First-principles data

| Compound | Space group | Method | Remark | Result |
|---|---|---|---|---|
| keutschite (AgCu2AsS4) | - | r2SCAN + SOC | The undoped crystal's own electrons and holes change the coefficient by 10 μV/K or more up to 10¹⁹ per cm³ at 600 K and up to 10²⁰ at 900 K, and the second set's often at heavier doping and lower temperature too. Those values hang on the gap, and on giving electrons and holes the same relaxation time. r2SCAN usually makes a gap too narrow. HSE06 gives these bands a gap of 1.21 eV | thermoelectric power of the undoped crystal at 300 K -391 μV/K; thermoelectric power of the undoped crystal at 600 K -105 μV/K; thermoelectric power of the undoped crystal at 900 K -17 μV/K |
| CoSc7Br12 | R-3 | HSE06 + SOC | The electrons are so heavy that they may hop rather than move in bands, which the calculation assumes | thermoelectric power of the undoped crystal at 300 K 510 μV/K; thermoelectric power of the undoped crystal at 600 K 316 μV/K; thermoelectric power of the undoped crystal at 900 K 238 μV/K |
| CdIn2SiAs4 | I-42m, #121 | r2SCAN + SOC | The undoped crystal's own electrons and holes change the coefficient by 10 μV/K or more up to 10¹⁹ per cm³ at 900 K, and the second set's often at heavier doping and lower temperature too. Those values hang on the gap, and on giving electrons and holes the same relaxation time. r2SCAN usually makes a gap too narrow. HSE06 gives these bands a gap of 0.94 eV | thermoelectric power of the undoped crystal at 600 K -387 μV/K; thermoelectric power of the undoped crystal at 900 K -249 μV/K |
| Ga2SbP | I-42d, #122 | r2SCAN + SOC | The undoped crystal's own electrons and holes change the coefficient by 10 μV/K or more up to 10¹⁸ per cm³ at 900 K, and the second set's often at heavier doping and lower temperature too. Those values hang on the gap, and on giving electrons and holes the same relaxation time. r2SCAN usually makes a gap too narrow. HSE06 gives these bands a gap of 1.53 eV | thermoelectric power of the undoped crystal at 600 K -443 μV/K; thermoelectric power of the undoped crystal at 900 K -318 μV/K |
| ZrAs2 | Pnma | HSE06 + SOC | - | Seebeck coefficient along a at zero doping and T = 300 K -26 μV/K; Seebeck coefficient along a at zero doping and T = 600 K -41 μV/K; Seebeck coefficient along a at zero doping and T = 900 K -45 μV/K; Sb (undoped, 300 K) 20 μV/K; Sb (undoped, 600 K) 30 μV/K; Sb (undoped, 900 K) 35 μV/K |
| Au2SeS | Cm | HSE06 + SOC | - | thermoelectric power of the undoped crystal at 300 K -338 μV/K; thermoelectric power of the undoped crystal at 600 K -196 μV/K; thermoelectric power of the undoped crystal at 900 K -146 μV/K |
| YCu2ScTe4 | P2/m | HSE06 + SOC | - | thermoelectric power of the undoped crystal at 300 K 134 μV/K; thermoelectric power of the undoped crystal at 600 K 85 μV/K; thermoelectric power of the undoped crystal at 900 K 78 μV/K |
| BiSb7Te12 | C2/m | r2SCAN + SOC | The undoped crystal's own electrons and holes change the coefficient by 10 μV/K or more up to 10¹⁸ per cm³ at 300 K, up to 10¹⁹ at 600 K and up to 10²⁰ at 900 K, and the second set's often at heavier doping and lower temperature too. Those values hang on the gap, and on giving electrons and holes the same relaxation time. r2SCAN usually makes a gap too narrow. In the DFT code and without spin-orbit coupling, HSE06 gives these bands a gap of 0.48 eV | Seebeck coefficient S of the undoped material at 300 K along the principal axis of lowest conductivity 287 μV/K; Seebeck coefficient S of the undoped material at 600 K along the principal axis of lowest conductivity 244 μV/K; Seebeck coefficient S of the undoped material at 900 K along the principal axis of lowest conductivity 190 μV/K |
| As2TeSe2 | R-3m, #166 | r2SCAN + SOC | The undoped crystal's own electrons and holes change the coefficient by 10 μV/K or more up to 10¹⁹ per cm³ at 600 K and up to 10²⁰ at 900 K, and the second set's often at heavier doping and lower temperature too. Those values, of which some even have their sign reversed, hang on the gap, and on giving electrons and holes the same relaxation time. r2SCAN usually makes a gap too narrow. HSE06 gives these bands a gap of 0.52 eV | Seebeck coefficient along a at zero doping and T = 300 K -345 μV/K; Seebeck coefficient along a at zero doping and T = 600 K -189 μV/K; Seebeck coefficient along a at zero doping and T = 900 K -135 μV/K; intrinsic Seebeck coefficient along the c axis at 300 K -53 μV/K; intrinsic Seebeck coefficient along the c axis at 600 K -28 μV/K; intrinsic Seebeck coefficient along the c axis at 900 K -20 μV/K |
| CuAuAl2O4 | P-6m2 | r2SCAN + SOC | The undoped crystal's own electrons and holes change the coefficient by 10 μV/K or more up to 10¹⁸ per cm³ at 900 K, and the second set's often at heavier doping and lower temperature too. Those values hang on the gap, and on giving electrons and holes the same relaxation time. r2SCAN usually makes a gap too narrow. HSE06 gives these bands a gap of 2.11 eV | thermoelectric power of the undoped crystal at 900 K 0 μV/K |
| SrAg2F8 | I422, #97 | r2SCAN + SOC | - | thermoelectric power of the undoped crystal at 900 K 451 μV/K |
| IrTaO4 | I41md | r2SCAN + SOC | The undoped crystal's own electrons and holes change the coefficient by 10 μV/K or more up to 10¹⁸ per cm³ at 900 K, and the second set's often at heavier doping and lower temperature too. Those values hang on the gap, and on giving electrons and holes the same relaxation time. r2SCAN usually makes a gap too narrow. HSE06 gives these bands a gap of 2.34 eV | Seebeck coefficient along a at zero doping and T = 600 K -85 μV/K; Seebeck coefficient along a at zero doping and T = 900 K -117 μV/K; intrinsic Seebeck coefficient along the c axis at 900 K -58 μV/K |